formula & symmetry & functional & result \\
\hline
AgPdZnSi2 & C2 & DFT-PBEsol & unit cell volume 165.3 Å³; number of formula units Z 2; volume per atom 16.53 Å³ \\
NaCeBrCl$_4$ & C2/m & r2SCAN+rVV10 & unit-cell volume 887.0 Å³; number of atoms in the cell 28 \\
GaAlP$_2$ & P3m1 & PBE+D3(BJ) & unit cell volume 82.07 Å³; number of formula units Z 1 \\
Sr2ZnBiSb & P21/m & r2SCAN+rVV10 & unit cell volume 325.3 Å³; number of formula units Z 2; volume per atom 32.53 Å³ \\
Pb$_3$SnS$_2$Se$_2$ & Pmm2 & MACE-MPA-0 (machine-learned potential) & unit cell volume (8 atoms) 226.6 Å³ \\
TiSiO$_4$ & F$\bar{4}$3m & PET-MAD-S 1.6 (machine-learned potential) & volume of the conventional unit cell 489.7 Å³; number of formula units Z 4 \\
La$_3$Pt$_2$AuIn$_3$ & P$\bar{6}$2m & DFT-PBEsol & cell volume V (9 atoms) 212.3 Å³ \\
Bi2Se2S & R-3m & r2SCAN+D4 & conventional cell volume (hexagonal axes) 424.8 Å³; number of atoms in the cell 15; volume per atom 28.32 Å³ \\